Computed values

Task: estimate the DFT-r2SCAN result for Y2FePt4Si3 [#115].
Answer: absolute local spin moment on Fe including SOC 3.04 μB

Q: What does DFT-r2SCAN give for Fe(IO3)3 [P63]?
A: The absolute local spin moment on Fe including SOC is 3.92 μB.

Q: What does r²SCAN+rVV10 give for Na2PaNp2Se6 [#12]?
A: The absolute local spin moment on Pa including SOC is 0.87 μB and the absolute local spin moment on Np including SOC is 3.56 μB.

Q: What does DFT-r2SCAN give for K2PtF8 [C2/m]?
A: The absolute local spin moment on Pt including SOC is 0.27 μB.

Task: estimate the DFT-r2SCAN result for RbNp(PO4)2 [#12].
Answer: absolute local spin moment on Np including SOC 1.68 μB and net spin magnetic moment including spin–orbit interaction 1.88 μB per formula unit

Q: What does DFT-r2SCAN give for KPb2OsO6 [P21/c]?
A: The absolute local spin moment on Os including SOC is 0.43 μB and the net spin magnetic moment including spin–orbit interaction is 0.92 μB per formula unit.

Task: estimate the DFT-r2SCAN result for MnPd3Pt [Cmcm].
Answer: absolute local spin moment on Mn including SOC 4.03 μB

Q: What does DFT-r2SCAN give for Fe2Ta11Se8 [#58]?
A: The absolute local spin moment on Fe including SOC is 2.05 μB.